Simulation summary

Crystal; Symmetry; Functional; Result
cubic CaSn₃Te₄; Pm3̄m; r2SCAN meta-GGA; unit cell volume (8 atoms) 259.3 Å³
LiCoAl2; Fm-3m; PW91; "volume of the conventional unit cell 202.4 Å³; number of formula units Z 4; volume per atom 12.65 Å³"
orthorhombic Ag₄Cu; Immm; DFT (PBEsol); volume of the conventional unit cell (10 atoms) 156.6 Å³
Ge3Sn; P3m1; DFT (PBE); "volume of the unit cell 215.7 Å³; number of formula units Z 2"
tetragonal CuBiOTe; P4/nmm; r2SCAN meta-GGA; volume of the unit cell (8 atoms) 156.6 Å³
trigonal In₃Ga₅P₈; P3m1; DFT (PBE); "unit cell volume 366.6 Å³; number of formula units Z 1"
triclinic Cs₃NiO₂(O₂)₂; P1̄; r²SCAN+U; "unit-cell volume 459.2 Å³; number of formula units Z 2; volume per atom 22.96 Å³"
rhombohedral In₂Ga₅P₇; R3m; DFT (PBEsol); unit cell volume (hexagonal axes, Z = 3) 906.1 Å³